Computed values

At the r²SCAN level, B2NiTa2 (space group Immm) shows a volume-normalized absorption cross section of a small nanosphere in water (400–700 nm) of 14 μm²/μm³ and a volume-normalized absorption cross section of a small nanosphere in water (700–1350 nm) of 5.5 μm²/μm³. According to r²SCAN, Cu9LaMg2 (space group P6_3/mmc) has a volume-normalized absorption cross section of a small nanosphere in water (400–700 nm) of 22 μm²/μm³ and a volume-normalized absorption cross section of a small nanosphere in water (700–1350 nm) of 2.7 μm²/μm³. According to r²SCAN, Ge3La3Si (space group Imm2) has a volume-normalized absorption cross section of a small nanosphere in water (400–700 nm) of 13 μm²/μm³ and a volume-normalized absorption cross section of a small nanosphere in water (700–1350 nm) of 6.1 μm²/μm³. At the r²SCAN level, Ag2BaGa5 (space group Immm) shows a volume-normalized absorption cross section of a small nanosphere in water (400–700 nm) of 13 μm²/μm³ and a volume-normalized absorption cross section of a small nanosphere in water (700–1350 nm) of 3.7 μm²/μm³. According to r²SCAN, hexagonal Pt3U has a volume-normalized absorption cross section of a small nanosphere in water (400–700 nm) of 9.5 μm²/μm³ and a volume-normalized absorption cross section of a small nanosphere in water (700–1350 nm) of 4.5 μm²/μm³. At the r²SCAN+rVV10 level, Ag5Te3 (space group I4/mcm) shows a volume-normalized absorption cross section of a small nanosphere in water (400–700 nm) of 9.5 μm²/μm³ and a volume-normalized absorption cross section of a small nanosphere in water (700–1350 nm) of 4.9 μm²/μm³. At the r²SCAN+rVV10 level, BiIn3Te2 (space group I4/mmm) shows a volume-normalized absorption cross section of a small nanosphere in water (400–700 nm) of 14 μm²/μm³ and a volume-normalized absorption cross section of a small nanosphere in water (700–1350 nm) of 6.4 μm²/μm³. At the r²SCAN level, AlB2Ni8 (space group C2/m) shows a volume-normalized absorption cross section of a small nanosphere in water (400–700 nm) of 21 μm²/μm³ and a volume-normalized absorption cross section of a small nanosphere in water (700–1350 nm) of 4.4 μm²/μm³. According to r²SCAN, Cr5MoSi2 (space group P-4m2) has a volume-normalized absorption cross section of a small nanosphere in water (400–700 nm) of 9.2 μm²/μm³ and a volume-normalized absorption cross section of a small nanosphere in water (700–1350 nm) of 3.3 μm²/μm³. According to r²SCAN, Cu3InPd4 (space group P4/mmm) has a volume-normalized absorption cross section of a small nanosphere in water (400–700 nm) of 21 μm²/μm³ and a volume-normalized absorption cross section of a small nanosphere in water (700–1350 nm) of 5.0 μm²/μm³. According to r²SCAN, C4Hf3Mo (space group R-3m) has a volume-normalized absorption cross section of a small nanosphere in water (400–700 nm) of 15 μm²/μm³ and a volume-normalized absorption cross section of a small nanosphere in water (700–1350 nm) of 4.7 μm²/μm³. According to r²SCAN, LaNiSb3 (space group Pbcm) has a volume-normalized absorption cross section of a small nanosphere in water (400–700 nm) of 16 μm²/μm³ and a volume-normalized absorption cross section of a small nanosphere in water (700–1350 nm) of 4.9 μm²/μm³. According to r²SCAN, Y3Ni4Si4 (space group Immm) has a volume-normalized absorption cross section of a small nanosphere in water (400–700 nm) of 25 μm²/μm³ and a volume-normalized absorption cross section of a small nanosphere in water (700–1350 nm) of 7.7 μm²/μm³. According to r²SCAN, Au5Cu2Pd5 (space group C2/m) has a volume-normalized absorption cross section of a small nanosphere in water (400–700 nm) of 20 μm²/μm³ and a volume-normalized absorption cross section of a small nanosphere in water (700–1350 nm) of 5.0 μm²/μm³. At the r²SCAN level, Au4GaHf (space group Cmmm) shows a volume-normalized absorption cross section of a small nanosphere in water (400–700 nm) of 12 μm²/μm³ and a volume-normalized absorption cross section of a small nanosphere in water (700–1350 nm) of 5.2 μm²/μm³. According to r²SCAN, Ce2O2Sn (space group I4/mmm) has a volume-normalized absorption cross section of a small nanosphere in water (400–700 nm) of 29 μm²/μm³ and a volume-normalized absorption cross section of a small nanosphere in water (700–1350 nm) of 9.3 μm²/μm³.